Ca₃PbSe₄ (calcium lead selenide) [Pmmm] was studied in r2SCAN, without spin-orbit coupling, over all directions, where its electron effective mass equals 0.23 m0.
Within DFT (r2SCAN), Lu₃NbO₇ (lutetium niobium oxide) [P1̄] is found to have an electron effective mass of 2.40 m0.
Within r2SCAN+rVV10, Tl2NpSnS4 [P2/m] is found to have an electron effective mass of 4.30 m0.
Zn₃CdSeTe₃ [Amm2] was studied in TASK, where its electron effective mass equals 0.17 m0.
Within r2SCAN+rVV10, FrHBrCl [Pm] is found to have an electron effective mass of 0.44 m0.
CuPb₃Ge₅O₁₄ [C2/c] was studied in DFT (r2SCAN), where its electron effective mass equals 20.00 m0.
Within r2SCAN+U, MgFeCr₄O₈ (magnesium iron chromium oxide) [Cm] is found to have an electron effective mass of 0.98 m0.
Within DFT (r2SCAN), Na₃HoSc₂Se₆ (sodium holmium scandium selenide) [C2/m] is found to have an electron effective mass of 0.70 m0.